DFT results

Formula, Symmetry, System, Method, Result
SrCaAg4In2, R-3m, -, DFT-r2SCAN, B_0 36 GPa
LaMg4Ag2, "I4/mmm, No. 139", (310) surface plane, DFT-r2SCAN, surface energy per unit area 0.73 J/m²